DFT results

| Crystal | Symmetry | System | Theory | Remark | Result | measured |
|---|---|---|---|---|---|---|
| rhombohedral AgPd2Rh3Se8 | #160 | - | DFT-r2SCAN | - | interband contribution to ε_2 at 3 eV 12; interband contribution to ε_2 at 5 eV 4.3 | - |
| MgCdSn2As4 | I-4 | at 300 K | r2SCAN+rVV10 | - | cubic force at classical thermal amplitudes (% of harmonic) 18; 4ph percentage of the scattering rate of heat-carrying modes 14; tunnelling contribution as a percentage of thermal conductivity 1 | - |
| monoclinic Ba2VO(PO4)2 | #15 | at 300 K | r2SCAN+U | - | phononic part of the thermal conductivity for heat flow along the crystallographic a axis 1.3 W/(m·K); κ_L,b 0.77 W/(m·K); LTC along the c-axis 1.7 W/(m·K) | - |
| orthorhombic CaGa2Al | #62 | - | DFT-r2SCAN | - | bulk modulus B 60 GPa | - |
| SrBi2TiO6 | R3 | - | DFT-r2SCAN | - | bandgap pressure coefficient α_P -27.1 meV/GPa; calculated volume deformation potential of the band gap a_V 1.81 eV; calculated derivative of the smallest direct gap with respect to ln V 1.59 eV; bulk modulus B 66.8 GPa | - |
| tetragonal Sr2IrO4 | #139 | - | DFT-r2SCAN | - | formation energy -2.17 eV per atom | - |
| monoclinic AmI2·2H2O | #15 | - | DFT-r2SCAN | - | electric field gradient (EFG) V_zz at oxygen nuclei -13.2 ×10²¹ V/m²; quadrupole asymmetry parameter for oxygen 0.81; size of the O NMR quadrupolar coupling C_Q 8.20 MHz; highest ν_NQR(O) 2.24 MHz; electric field gradient (EFG) V_zz at iodine nuclei 10.1 ×10²¹ V/m²; quadrupole asymmetry parameter for iodine 0.91 | - |
| monoclinic CrPSe4 | #12 | - | r2SCAN+rVV10 | - | formation energy -0.42 eV per atom | - |
| KCaP | P4/nmm | - | PET-MAD-S 1.6 (machine-learned potential) | - | modulus of rigidity (Hill average) 22.13 GPa; Young's modulus E in the Hill approximation 54.63 GPa; C11 61.56 GPa; C12 13.30 GPa; C13 16.72 GPa; C33 100.0 GPa | - |
| orthorhombic AgCuS | #63 | - | DFT-r2SCAN | - | modulus of rigidity 16.5 GPa; E 44.7 GPa; Poisson ratio 0.35; volumetric mass density 6.14 g cm⁻³; bulk modulus B 44.7 GPa; universal elastic anisotropy (A_U) 2.1 | density = 6.26 g/cm³ (stromeyerite) |
| monoclinic MgBe2ZnSeS3 | #8 | - | r2SCAN+D3(BJ)-ATM | - | formation energy -1.18 eV per atom | - |
| triclinic Na2SVO4F3 | #2 | neutral H interstitial (H_i), 44-atom cell | DFT-HSE06 | - | total magnetic moment per cell 9 μB | - |
| orthorhombic Hf4IrGa3 | #25 | - | DFT-r2SCAN | - | real part of the dielectric function at 633 nm -2.6; imaginary part of the dielectric constant at a wavelength of 633 nm 18 | - |
| cubic ZrCo2Zn | #225 | - | DFT-r2SCAN | metallic, and in good metals electrons carry most of the heat | ratio of bulk modulus to shear modulus 1.90; longitudinal elastic wave velocity (v_l) 5.21 km s⁻¹; S-wave velocity V_S 2.90 km s⁻¹; Debye-averaged speed of sound 3.23 km s⁻¹; T_D 400 K; glass limit of κ_lat 1.1 W/(m·K) | - |
| orthorhombic SrYAgSe3 | #63 | +0.5% biaxial strain in the (100) plane | DFT-PBEsol | - | harmonic mean of the directional hole effective masses 0.361 mₑ; strain energy 0.321 meV per atom; average in-plane stress (σ_xx + σ_yy)/2 (tensile > 0) 0.463 GPa | - |
| orthorhombic Pd3Se | #71 | - | DFT-r2SCAN | - | average Bader charge of Pd 0.02 e; average Bader charge of Se -0.07 e | - |